Simulation summary

| Formula | Space group | Case | Functional | Sommerfeld coefficient [mJ/(mol K²)] |
|---|---|---|---|---|
| ZrNbMn2 | P4/mmm | - | PBEsol+DMFT | 12.736 |
| MnCoS2 | P-4m2 | 2D sheet, 3-layer stack | PBEsol+DMFT | 12.360 |